DFT results

Crystal	Space group	Method	Remark	Result
La10Sn4N3	I4/mmm	DFT (r2SCAN)	-	unit-cell volume 957.4 Å³; number of formula units Z 2
intermetallic Ru2Cu	I4/mmm, #139	PET-OMat-S (machine-learned potential)	-	unit-cell volume (6 atoms) 80.13 Å³
lithium calcium aluminum arsenide (LiCaAlAs2)	P3m1, #156	DFT (r2SCAN)	-	unit-cell volume 105.5 Å³; number of atoms in the cell 5
yttrium nickel aluminum germanide (Y2NiAl4Ge2)	I4/mmm, #139	SevenNet-0 (machine-learned potential)	-	unit-cell volume 336.7 Å³; number of atoms in the cell 18
intermetallic WCu3	Pm-3m, #221	HSE03	doubtful	unit-cell volume (Z = 1) 53.09 Å³
Nb3SeI4Cl3	P3m1	r2SCAN+rVV10	-	unit-cell volume 309.9 Å³; number of atoms in the cell 11; volume per atom 28.17 Å³
titanium niobium boride (TiNb2B4)	Immm, #71	DFT (r2SCAN)	-	unit-cell volume (Z = 2) 142.7 Å³
gadolinium manganese iron silicide (GdMnFeSi2)	I-4m2, #119	SevenNet-l3i5 (machine-learned potential)	-	unit-cell volume 156.2 Å³; number of atoms in the cell 10
TlGd(PO4)2	I-4m2	DFT (r2SCAN)	-	unit-cell volume (24 atoms) 293.5 Å³
nickel molybdenum oxide (NiMo2O7)	C2, #5	r2SCAN+U+rVV10	-	unit-cell volume (Z = 2) 255.6 Å³
silver zinc carbide (AgZn5C3)	Pmc2_1, #26	DFT (r2SCAN)	-	unit-cell volume (72 atoms) 954.7 Å³
CuInTe2	R-3m	DFT-PBEsol	-	unit-cell volume (hexagonal axes, Z = 3) 287.3 Å³